Simulation summary

CsPbHgBr5 (space group C2/c) / r2SCAN+rVV10 / formation energy: -1.08 eV per atom
ZrOSe (space group P2_13, #198) / r²SCAN / average LO phonon energy: 51 meV
GaAlSb2 (space group P-4m2, #115) / HSE06 + spin-orbit coupling / equilibrium electron-hole pair density of the undoped crystal at 600 K: 3.9e+15 per cm³ / equilibrium electron-hole pair density of the undoped crystal at 900 K: 1.3e+17 per cm³
NbRh3 contact to ZnO (10-10) / r²SCAN / specific interfacial energy: 1.87 J m⁻²
Ag2SiS3 (space group Cmc2_1, #36), free carriers (electrons) / HSE06 + spin-orbit coupling / maximum PF/τ at 300 K: 2.1 ×10¹⁰ W/(m K² s) / maximum PF/τ at 600 K: 5.7 ×10¹⁰ W/(m K² s) / maximum PF/τ at 900 K: 10 ×10¹⁰ W/(m K² s)
Mo3S4Te2 (space group P3m1), -1% biaxial strain in the (0001) plane / vdW-DF3-opt2 / calculated band gap: 0.00 eV
Si3CCl8 (space group P-1) / r2SCAN+rVV10 / first-neighbor distance r(Si–C): 1.91 angstrom / first-neighbor distance r(Si–Cl): 2.02 angstrom
HfMnIr2Co2Al2 (space group P-4m2), neutral Co-on-Hf antisite, 32-atom cell / r²SCAN / mean outward relaxation of the nearest neighbours around the defect: -0.061 angstrom / largest atomic shift in the host crystal: 0.125 angstrom
InGa4P4Sb (space group Imm2, #44), neutral vacant Ga site (VGa) (next to 3 P and 1 Sb), pure-element reservoirs, 30-atom supercell / DFT-LDA (remark: doubtful: it includes the strain energy of another functional's geometry) / ΔEf: 1.78 eV
Cd4ZnTe5 (space group R3m, #160), Li on the Cd site (LiCd), 3a site, fractional coordinates 0, 0, 0.4, growth limit where the defect forms most readily / r2SCAN+rVV10 with HSE06 band edges (remark: further charges may be stable) / ΔEf(q = -1) with the Fermi energy at the VBM: 0.89 eV
C12H13NO4 (space group P-1, #2) / HSE / calculated band gap: 3.11 eV
MnTi4Se8 (space group C2/m, #12) / HSE / calculated band gap: 0.00 eV